Computed values

| Crystal | Space group | Case | Method | Work of adhesion at the interface with Au(111) calculated with the r2SCAN functional [J m⁻²] |
|---|---|---|---|---|
| tetragonal Th4SnO6 | I4/mmm | partner: Au(111) | r²SCAN | 1.49 |